| Crystal | Space group | Functional | Remark | Result |
|---|---|---|---|---|
| intermetallic Y$_2$Ga$_3$Al$_3$ | No. 47 | hybrid DFT (HSE06) | - | calculated band gap 0.00 eV |
| intermetallic PdAuAgIn | No. 47 | HSEsol+SOC | - | calculated band gap 0.00 eV |
| K$_4$Fe$_3$F$_{12}$ (potassium iron fluoride) | No. 166 | Boltzmann equation in r²SCAN+U | - | mean width of the phonons, as a share of their frequency, at 300 K by the Boltzmann equation in r2SCAN+U 10.2 % |
| Nb$_3$V$_3$Sb$_2$ (niobium vanadium antimonide) | No. 155 | DFT (r2SCAN) | metallic, and in good metals electrons carry most of the heat | bulk over shear modulus 2.16; longitudinal sound speed 5.89 km/s; transverse sound speed 3.15 km/s; mean sound speed 3.52 km/s; Debye temperature 410 K; minimum lattice thermal conductivity 1.0 W/(m K) |